- tetragonal CoLiNi2 [P4/mmm, no. 123]: DFT (PBEsol) (remark: doubtful) mean distance between the lithium site and the 12 closest atoms 2.553 Å